DFT results

HSE06 gives Ba2AlIrO6 (space group Fm-3m) a calculated band gap of 0.00 eV.